First-principles data

Bi₂O₄Zn (C2/m) / r2SCAN+rVV10 / max. AOFM for longitudinal acoustic waves: 48.16 10⁻¹⁵ s³/kg / largest Brillouin scattering figure of merit n⁷p²/ρv: 779 10⁻⁹ m² s/kg / mean refractive index change per unit pressure: 14.60 10⁻³ per GPa / highest photoelastic stress coefficient: 21.67 per TPa